Computed values

r2SCAN predicts that Ag3 Au2 Mg3 (Pmmm, No. 47) has a C44 of 57.9 GPa, a C55 of 59.6 GPa and a C66 of 14.1 GPa.

r2SCAN gives Cu5Sc5O13 (P1) a C11 of 227 GPa, a C12 of 103 GPa, a C13 of 99.9 GPa, a C22 of 327 GPa, a C23 of 108 GPa and a C33 of 212 GPa.